Within GGA-PBEsol, MnFe6Pt in P4/mmm, No. 123 is found to have a conventional cell volume (8 atoms) of 93.69 Å³ and a volume per atom of 11.71 Å³.
Within r²SCAN, Au2BeSn in P4/mmm is found to have a unit cell volume (Z = 1) of 70.20 Å³.